First-principles data

With SevenNet-0 (machine-learned potential), we obtain for Y2TaAs3O (space group Immm) a volume of the unit cell of 303.7 Å³ and a number of atoms in the cell of 14.

With PET-OMAD-S (machine-learned potential), we obtain for ScZr7 (space group Immm) a volume of the unit cell of 359.5 Å³ and a number of formula units Z of 2.

Calculations on AgS (space group Pbca) with r²SCAN+rVV10 yield a volume of the unit cell (16 atoms) of 315.8 Å³.

With GGA-PBEsol, we obtain for Li4CuAsF3 (space group P6/mmm) a volume of the unit cell (9 atoms) of 113.7 Å³.

With GGA-PBEsol, we obtain for zinc-blende BeSe (space group F-43m) a volume of the unit cell of 135.4 Å³ and a number of atoms in the cell of 8.

Calculations on KUBr6 (space group C2/m) with r²SCAN+rVV10 yield a volume of the unit cell of 578.9 Å³ and a number of atoms in the cell of 16.

With r2SCAN meta-GGA, we obtain for Sc4CoRu3C8 (space group I-42m) a volume of the unit cell (32 atoms) of 359.2 Å³.

Calculations on SrCaGeO4 (space group Cmcm) with r2SCAN meta-GGA yield a volume of the unit cell (Z = 4) of 347.1 Å³.

With r²SCAN+rVV10, we obtain for InTe (space group P3m1) a volume of the unit cell (Z = 2) of 138.7 Å³ and a volume per atom of 34.68 Å³.

With r2SCAN meta-GGA, we obtain for Y2ScAl (space group Imm2) a volume of the unit cell (8 atoms) of 210.5 Å³.

Calculations on Li4CuNb5O10 (space group P-6m2) with r²SCAN+U yield a volume of the unit cell of 199.0 Å³ and a number of formula units Z of 1.

Calculations on RbK2ReO4 (space group I-4) with GGA-PBEsol yield a volume of the unit cell of 307.0 Å³ and a number of atoms in the cell of 16.

With SevenNet-l3i5 (machine-learned potential), we obtain for Ge2CO6 (space group C222) a volume of the unit cell of 241.7 Å³, a number of atoms in the cell of 18 and a volume per atom of 13.43 Å³.

Calculations on CaPdF6 (space group Fm-3m) with HSE12s yield a volume of the unit cell (32 atoms) of 563.1 Å³.

With r²SCAN+rVV10, we obtain for AuScO (space group P-1) a volume of the unit cell of 1049 Å³ and a number of formula units Z of 24.

Calculations on K2PdCl4 (space group P4/mmm) with revPBE yield a volume of the unit cell of 230.1 Å³ and a number of formula units Z of 1.

Calculations on ordered Ge0.5Si2.5N4 (space group Pm) with GGA-PBEsol yield a volume of the unit cell of 152.5 Å³ and a number of atoms in the cell of 14.

Calculations on ReWMoO9 (space group P3m1) with r²SCAN+rVV10 yield a volume of the unit cell (12 atoms) of 162.5 Å³.

Calculations on InGa3Se2S2 (space group P3m1) with PBE+D3(BJ) yield a volume of the unit cell (8 atoms) of 193.8 Å³.

Calculations on ThSnF6 (space group P21/m) with r²SCAN+rVV10 yield a volume of the unit cell (16 atoms) of 223.8 Å³.

Calculations on WSi (space group P4/nmm) with MACE-MPA-0 (machine-learned potential) yield a volume of the unit cell (Z = 2) of 56.79 Å³.

With r2SCAN meta-GGA, we obtain for BeHg3Te4 (space group I-42m) a volume of the unit cell of 506.5 Å³, a number of formula units Z of 2 and a volume per atom of 31.65 Å³.

Calculations on C8H9NTe (space group P-1) with HSE06+D3 yield a volume of the unit cell of 426.8 Å³, a number of formula units Z of 2 and a volume per atom of 11.23 Å³.

Calculations on Cu2BeTiS4 (space group P-42m) with r²SCAN+rVV10 yield a volume of the unit cell (Z = 1) of 135.7 Å³.